Computed values

Within PBE, Pb3SSe2 (P-3m1, no. 164) is found to have a unit cell volume (Z = 1) of 173.4 Å³.

Within TPSS, KLaHf2O6 (Amm2) is found to have a unit cell volume of 278.5 Å³ and a number of formula units Z of 2.

Within PET-OMat-S (machine-learned potential), MgPb2SeTe2 (I4mm, no. 107) is found to have a unit cell volume of 370.3 Å³ and a number of atoms in the cell of 12.

Within HSE06, GaAlIn2S4 (C2, no. 5) is found to have a unit cell volume of 410.9 Å³ and a number of atoms in the cell of 16.

GaTlPAs (P3m1, no. 156) was studied in PBEsol, where its unit cell volume equals 99.22 Å³, its number of formula units Z equals 1 and its volume per atom equals 24.81 Å³.

SnAuF8 (C2/m, no. 12) was studied in r2SCAN, where its unit cell volume equals 275.8 Å³ and its number of atoms in the cell equals 20.

Sr2MnO4H (P21, no. 4) was studied in r²SCAN+U, where its unit cell volume equals 200.5 Å³ and its number of formula units Z equals 2.

La2Ru2GeSi (P4mm) was studied in r2SCAN, where its unit cell volume equals 131.4 Å³, its number of atoms in the cell equals 6 and its volume per atom equals 21.89 Å³.

Within GFN1-xTB (tight binding), Al3In3P5N (P3m1, no. 156) is found to have a unit cell volume of 267.7 Å³, a number of atoms in the cell of 12 and a volume per atom of 22.31 Å³.

Within revTPSS, Mo4VSi10 (I4/mmm, no. 139) is found to have a unit cell volume (30 atoms) of 393.6 Å³.

Within PBEsol, Bi2CoTm6 (P-62m, no. 189) is found to have a unit cell volume (Z = 1) of 228.0 Å³.

Within PBE, Sr2ZrTiO6 (Amm2) is found to have a unit cell volume of 275.6 Å³ and a number of formula units Z of 2.

Within SCAN, SnCo2Ag (F-43m, no. 216) is found to have a unit cell volume (16 atoms) of 240.9 Å³.

Bi2Cs (Fd-3m, no. 227) was studied in PBE, where its unit cell volume (Z = 8) equals 951.7 Å³.

ThBaSb2 (R-3m, no. 166) was studied in r2SCAN, where its unit cell volume (hexagonal axes) equals 457.0 Å³ and its number of formula units Z equals 3.

SbAlO2S (P4mm) was studied in LAK, where its unit cell volume equals 75.28 Å³ and its number of atoms in the cell equals 5.